First-principles data

HSE gives InNbP2O8 (C2/m, no. 12) an average nearest-neighbor distance at the 6-coordinate Nb site of 1.948 angstrom.